First-principles data

B3LYP run on AgCdGaTe₃ (P1) finished: cell volume V (6 atoms) = 205.9 Å³
r²SCAN+rVV10 run on InGa₃AsP₃ (Cm) finished: cell volume V = 350.9 Å³, number of atoms in the cell = 16
r2SCAN run on TbNi₂CuSi₆ (Cmcm) finished: cell volume V = 579.2 Å³, number of formula units Z = 4
r2SCAN run on Pd₈Te (I4/mmm) finished: cell volume V = 280.3 Å³, number of formula units Z = 2
r2SCAN run on barium titanium sulfide (BaTiS₃) (C2/m) finished: cell volume V = 468.2 Å³, number of atoms in the cell = 20
MACE-MPA-0 (machine-learned potential) run on CoPt12Li3 (P4/mmm) finished: cell volume V (16 atoms) = 232.0 Å³
PET-MAD-S 1.6+D3(BJ) (machine-learned potential) run on Cd₂ZnTe₃ (C2) finished: cell volume V (Z = 4) = 771.9 Å³
LDA run on CrNi4 (I4/m) finished: cell volume V (Z = 2) = 101.1 Å³
PBE run on Ba₂AsTe (R3̄m) finished: cell volume V (hexagonal axes) = 493.0 Å³, number of atoms in the cell = 12
r2SCAN run on YThPt₆ (P4/mmm) finished: cell volume V = 143.5 Å³, number of formula units Z = 1, volume per atom = 17.94 Å³
r2SCAN run on Na₂LaSbTe₃S (Pm) finished: cell volume V (8 atoms) = 252.3 Å³, volume per atom = 31.54 Å³
PBEsol run on CaYTeSe (R3m) finished: cell volume V (hexagonal axes, Z = 3) = 317.2 Å³
PBEsol run on Sc₆AlInN₈ (Pmm2) finished: cell volume V = 176.7 Å³, number of atoms in the cell = 16
r2SCAN run on Ce₂NiRu (P2₁/c) finished: cell volume V = 323.5 Å³, number of atoms in the cell = 16, volume per atom = 20.22 Å³
r²SCAN+rVV10 run on GaAlS₃ (R3m) finished: cell volume V (hexagonal axes) = 293.0 Å³, number of formula units Z = 3, volume per atom = 19.53 Å³
SevenNet-0 (machine-learned potential) run on Hg₂ZnTe₃ (P3m1) finished: cell volume V (6 atoms) = 205.7 Å³
r²SCAN+rVV10 run on Mg₁₄ZnO₁₅ (I4/m) finished: cell volume V (60 atoms) = 555.6 Å³, volume per atom = 9.260 Å³
SCC-DFTB (tight binding) run on 4H-silver (P6₃/mmc) finished: cell volume V = 77.06 Å³, number of atoms in the cell = 4
PBEsol run on Mg₂Hg₄Se₄TeS (Cm) finished: cell volume V (Z = 2) = 679.7 Å³
r2SCAN run on RbLa(CO3)2 (C2/c) finished: cell volume V (Z = 4) = 600.0 Å³
PET-OMat-S (machine-learned potential) run on Cd2SSe (P3m1) finished: cell volume V = 112.0 Å³, number of formula units Z = 1
r2SCAN run on CoZn2 (P-3m1) finished: cell volume V (Z = 1) = 38.28 Å³, volume per atom = 12.76 Å³
PBEsol run on Y4Sc3 (I4/mmm) finished: cell volume V = 387.1 Å³, number of formula units Z = 2, volume per atom = 27.65 Å³
HSEsol run on Sr₂Sc₂InGa (Imma) finished: cell volume V = 716.3 Å³, number of atoms in the cell = 24
MACE-MPA-0 (machine-learned potential) run on L21 FeCo₂Si finished: cell volume V = 177.0 Å³, number of atoms in the cell = 16
PBE run on Ga₂PN (P3m1) finished: cell volume V (4 atoms) = 65.90 Å³
PBEsol run on HfTi3Si4 (Pm) finished: cell volume V = 120.8 Å³, number of formula units Z = 1
HSE06 run on Ta₃V₄ (I4/mmm) finished: cell volume V (14 atoms) = 214.2 Å³
PBEsol run on Sr₂CuSb (Fm3̄m) finished: cell volume V = 458.3 Å³, number of formula units Z = 4
HSE06 run on Cr₂Ag₂SbS₆ (C2/m) finished: cell volume V (22 atoms) = 502.4 Å³
PBEsol run on Ta₄Nb₂C₃ (Cm) finished: cell volume V (Z = 2) = 245.7 Å³
r2SCAN run on lutetium arsenate (LuAsO₄) (I4₁/a) finished: cell volume V = 268.8 Å³, number of atoms in the cell = 24